DFT results

S3Se2Te3Zn8 (Pm)
functional: DFT-PBE
unit-cell volume (16 atoms): 387.5 Å³

H2SSr2 (I4/mmm)
functional: DFT (r2SCAN)
unit-cell volume: 190.1 Å³
number of atoms in the cell: 10

BiCd2I7 (P-1)
functional: r2SCAN+rVV10
unit cell volume (Z = 2): 843.0 Å³

Au (Fm-3m)
functional: EAM (force field)
unit cell volume: 67.92 Å³
number of atoms in the cell: 4

Sr3Sb2Te2S4 (R-3m)
functional: r2SCAN+rVV10
cell volume V (hexagonal axes, Z = 3): 945.1 Å³
volume per atom: 28.64 Å³

HgZnS2 (Pna21)
functional: Stillinger-Weber (force field)
unit cell volume: 357.0 Å³
number of formula units Z: 4
volume per atom: 22.31 Å³

NbMo3V8 (P-4m2)
functional: PET-OMat-S (machine-learned potential)
conventional cell volume: 175.0 Å³
number of atoms in the cell: 12
volume per atom: 14.58 Å³

NbRu3Ta2 (P4/mmm)
functional: PET-OMAD-S (machine-learned potential)
volume of the conventional unit cell (6 atoms): 93.39 Å³

LuO7Si2Y (C2)
functional: DFT (r2SCAN)
volume of the conventional unit cell: 281.0 Å³
number of formula units Z: 2
volume per atom: 12.77 Å³

In2N4ScY (Cm)
functional: SevenNet-l3i5 (machine-learned potential)
unit-cell volume (16 atoms): 210.2 Å³

Nb2SnTe4 (P21/c)
functional: r2SCAN+rVV10
volume of the unit cell: 785.1 Å³
number of atoms in the cell: 28

Co5Fe8Pd3 (Cmm2)
functional: PET-OMat-S (machine-learned potential)
unit-cell volume: 399.4 Å³
number of formula units Z: 2
volume per atom: 12.48 Å³

As2Ga4InP3 (R3m)
functional: GFN1-xTB (tight binding)
unit-cell volume (hexagonal axes): 701.8 Å³
number of formula units Z: 3

CuAl4InO8 (R3m)
functional: DFT (r2SCAN)
volume of the unit cell (hexagonal axes): 418.6 Å³
number of atoms in the cell: 42

hexagonal lithium iodide
functional: DFT-PBEsol
conventional cell volume: 127.0 Å³
number of atoms in the cell: 4
volume per atom: 31.76 Å³

AgBr4Fe (P-42c)
functional: r2SCAN+U+rVV10
unit cell volume: 375.8 Å³
number of atoms in the cell: 12

Si7Y4 (C2/m)
functional: DFT (r2SCAN)
unit-cell volume: 884.0 Å³
number of formula units Z: 4
volume per atom: 20.09 Å³

CSe2 (Cmce)
functional: SCAN+rVV10
unit cell volume: 339.7 Å³
number of atoms in the cell: 12

Cr3InN (Pm-3m)
functional: MACE-MPA-0 (machine-learned potential)
cell volume (5 atoms): 60.68 Å³

Cl6Fr2GaTl (Fm-3m)
functional: hybrid DFT (HSE06)
unit cell volume: 1317 Å³
number of formula units Z: 4

hcp Al (P63/mmc)
functional: hybrid DFT (HSE06)
volume of the unit cell: 32.81 Å³
number of atoms in the cell: 2

CGe3Si4 (P-43m)
functional: GFN1-xTB (tight binding)
unit-cell volume: 155.9 Å³
number of atoms in the cell: 8
volume per atom: 19.48 Å³

Al3N4Ti (I4/mmm)
functional: PET-OMAD-S (machine-learned potential)
unit cell volume (Z = 2): 138.2 Å³

AsGaHRb (P63mc)
functional: DFT-PBEsol
unit-cell volume: 182.6 Å³
number of atoms in the cell: 8
volume per atom: 22.82 Å³